DFT results

DFT-PBEsol run on Ag₄Pt₄ScY₃ in No. 8 finished: conventional cell volume = 461.7 Å³, number of atoms in the cell = 24